MoNS in R-3m, rhombohedral, temperature: 300 by Boltzmann equation in r2SCAN+rVV10 => mean lattice thermal conductivity in r2SCAN with dispersion forces at 300 K 72.0 W/(m K), mean width of the phonons, as a share of their frequency, at 300 K by the Boltzmann equation in r2SCAN 0.25 %, share of the lattice thermal conductivity that is tunnelling between modes at 300 K by the Boltzmann equation in r2SCAN 0.10 %